Calculated properties

## CoSSe (space group P213)
DFT-r2SCAN results
conventional cell volume: 186.0 Å³
number of formula units Z: 4

## V2MnCoAs2 (space group R3m)
DFT-PBE results
conventional cell volume (hexagonal axes, 18 atoms): 253.1 Å³